Simulation summary

formula & space group & theory & result \\
\hline
Pd₆BH₂ & C2/m & r2SCAN & cell volume (Z = 2) 204.8 Å³ \\
Cs2CaCl2I2 & I4/mmm & r2SCAN & cell volume (14 atoms) 576.3 Å³ \\